PbZn5S2Se4 [No. 8] was studied in MACE-MPA-0 (machine-learned potential), where its unit cell volume (24 atoms) equals 594.7 Å³.